Calculated properties

crystal & space group & functional & result \\
\hline
HfMnRhCo & F$\bar{4}$3m & PBEsol & cell volume V 227.8 Å³; number of formula units Z 4 \\
RaMg$_2$S$_2$O & Immm & PBEsol & cell volume V 246.4 Å³; number of atoms in the cell 12 \\
K$_4$Ti$_4$OI$_{12}$ & Cm & r2SCAN+U+rVV10 & cell volume V 1510 Å³; number of formula units Z 2 \\
Ge$_2$SiO$_6$ & P4$_2$/mnm & HSE06 & cell volume V 157.3 Å³; number of atoms in the cell 18; volume per atom 8.740 Å³ \\
HfPdNiCu & Pmmm & MS-PBEl & cell volume V 56.51 Å³; number of formula units Z 1 \\
Mo2FeCo3Ga2 & Pn-3m & PBE & cell volume V (16 atoms) 204.2 Å³ \\
zinc tin arsenide & R3m & CHGNet 0.3.0 (machine-learned potential) & cell volume V (hexagonal axes) 318.7 Å³; number of formula units Z 3 \\
HfZrTi$_6$N$_8$ & Fmmm & GFN1-xTB (tight binding) & cell volume V 601.5 Å³; number of formula units Z 4 \\